When FeOsIn6 in Pmn21 is calculated with PET-OMat-S (machine-learned potential), the unit cell volume (16 atoms) is 358.0 Å³.

We ran PET-OMat-S (machine-learned potential) on the Mn-Au-Ni-Al compound MnAuNiAl in Pmmm, no. 47 (remark: not the ground state) and found that its unit cell volume is 55.81 Å³, its number of formula units Z is 1 and its volume per atom is 13.95 Å³.

We ran DFT (PBEsol) on MgHfRe2Fe2 in Pm and found that its unit cell volume (Z = 2) is 177.2 Å³.

We ran MEAM (force field) on hcp yttrium in P63/mmc, no. 194 and found that its unit cell volume is 66.35 Å³ and its number of atoms in the cell is 2.

We ran r2SCAN meta-GGA on the cerium iridium boride CeIr3B2 in P6/mmm, no. 191 and found that its unit cell volume is 81.54 Å³ and its number of formula units Z is 1.

We ran r2SCAN+rVV10 on the gadolinium mercury phosphide GdHg8P15 in P1, no. 1 and found that its unit cell volume (24 atoms) is 538.8 Å³.

We ran DFT (PBE) on CuHgIS in Pna21, no. 33 and found that its unit cell volume is 437.9 Å³ and its number of atoms in the cell is 16.

When IrPt2AgO6 in R3 is calculated with optB86b-vdW, the unit cell volume (hexagonal axes, Z = 3) is 357.0 Å³ and the volume per atom is 11.90 Å³.

We ran r2SCAN+rVV10 on Ba2LaAg5Se6 in C2/m and found that its unit cell volume is 726.3 Å³, its number of atoms in the cell is 28 and its volume per atom is 25.94 Å³.

We ran r2SCAN+rVV10 on La2IrNi2 in Immm and found that its unit cell volume is 193.7 Å³, its number of atoms in the cell is 10 and its volume per atom is 19.37 Å³.

When the Mn-Fe-Al-In compound Mn2Fe4AlIn5 in I4/mmm, no. 139 is calculated with HSE12 (remark: doubtful: it relaxed to a cell whose proportions differ from the given one's by over 8%), the unit cell volume is 435.3 Å³ and the number of formula units Z is 2.

We ran r2SCAN+rVV10 on the Sr-Rh-Pd-Bi compound SrRhPdBi2 in P21/m, no. 11 and found that its unit cell volume (Z = 2) is 245.7 Å³.

When the magnesium cadmium zinc oxide Mg2CdZn3O6 in Cm, no. 8 is calculated with r2SCAN+D3(BJ)-ATM, the unit cell volume (Z = 2) is 296.4 Å³.

We ran DFT (PBEsol) on the Pt-Cu-Be compound Pt2CuBe in Fm-3m, no. 225 and found that its unit cell volume is 197.1 Å³ and its number of formula units Z is 4.

We ran r2SCAN+rVV10 on rubidium lead trichloride (RbPbCl3) in R3m, no. 160 and found that its unit cell volume (hexagonal axes) is 535.9 Å³ and its number of formula units Z is 3.

When the Sr-Ir-Al compound SrIr2Al5 in Immm, no. 71 is calculated with r2SCAN meta-GGA, the unit cell volume is 304.2 Å³ and the number of atoms in the cell is 16.

We ran r2SCAN+U on strontium tungstate (SrWO4) in P21/c, no. 14 and found that its unit cell volume is 640.3 Å³, its number of formula units Z is 8 and its volume per atom is 13.34 Å³.

When Cl4Cs2I2Te in I4/mmm, no. 139 is calculated with r2SCAN meta-GGA, the unit cell volume is 680.8 Å³, the number of atoms in the cell is 18 and the volume per atom is 37.82 Å³.

We ran PBE+D3(BJ) on Cd2ClP in R3m, no. 160 and found that its unit cell volume (hexagonal axes, Z = 3) is 330.9 Å³ and its volume per atom is 27.58 Å³.

When Ca2SSe4Zn3 in R3m, no. 160 is calculated with LDA+U, the unit cell volume (hexagonal axes, 30 atoms) is 733.8 Å³.

We ran r2SCAN+rVV10 on lithium ammonium monofluorophosphate (NH4LiPO3F) in P21/c, no. 14 and found that its unit cell volume (Z = 4) is 380.2 Å³.

When AuSn6Se3S2 in C2/m is calculated with r2SCAN+rVV10, the unit cell volume (Z = 2) is 592.1 Å³.

When the hafnium niobium oxide HfNb3O8 in C222, no. 21 is calculated with DFT (PBE), the unit cell volume is 325.3 Å³ and the number of atoms in the cell is 24.

When the tantalum niobium nitride TaNbN in P3m1, no. 156 is calculated with PET-MAD-S 1.6 (machine-learned potential), the unit cell volume (Z = 1) is 40.59 Å³.